Compound, Method, Density [g/cm³], Energy above competing phases [meV/atom], Cohesive energy [eV/atom], measured
m-lithium zirconium oxide, r²SCAN+rVV10, 4.24, -24, 5.95, "density = 4150 kg/m³, or 4.15 g/cm³ (298 K, theoretical density)"